First-principles data

Calculations on YAgS₂ [I4₁md] with r²SCAN yield a calculated lowest direct bandgap of 2.55 eV.
Calculations on CuNi₃O₄ [I4/mmm] with r²SCAN yield a density ρ of 6.93 g/cm3, an E_hull (compound itself excluded from the hull) of 60 meV atom⁻¹, an atomisation energy per atom of 4.66 eV per atom and a DOS at EF of 0.45 per eV per atom.
With GGA-PBEsol, we obtain for TaVC2 [P-6m2] a ΘD (elastic) of 534.9 K.
Calculations on 9R elemental lithium with revPBE yield a density of states within about 0.2 eV of the Fermi energy of 0.497 states/eV per atom and a ⟨vF⟩ of 7.807 10⁵ m/s.
With r²SCAN, we obtain for monoclinic Li2SnO3 [C2/c] a mean atomic volume of 10 A^3/atom.
Calculations on NiThN₂ [P-42₁m] with r²SCAN yield an E_f of -1.1 eV per atom.
Calculations on cubic perovskite rubidium germanium triiodide with r²SCAN+rVV10 yield a density ρ of 4.47 g/cm3, an E_hull (compound itself excluded from the hull) of 41 meV atom⁻¹ and an atomisation energy per atom of 2.70 eV per atom.
With r²SCAN+rVV10, we obtain for LuAgOTe [P4/nmm] a calculated lowest direct bandgap of 1.66 eV.
Calculations on CaRhSb [Pnma] with r²SCAN yield a net spin moment of 0.0 μB/atom.
Calculations on CrFe₂GaGe₂ [Cmmm] with r²SCAN yield an E_f of 0.0 eV per atom.
With GGA-PBE, we obtain for Mn₂CoZnF₈ [P2/m] a density ρ of 4.136 g/cm3, a ⟨dNN⟩ of 2.077 angstrom, a unit-cell parameter a of 4.866 angstrom, a unit-cell parameter b of 3.276 angstrom, a c of 9.727 angstrom and a β angle of the conventional unit cell of 90.35 deg.
When Pr2O3 (hexagonal, P-3m1) is measured, the band gap is 3.8 eV. Calculations on Pr2O3 [Ia-3] with HSE (remark: 4f levels left out) yield a calculated energy gap of 5.0 eV.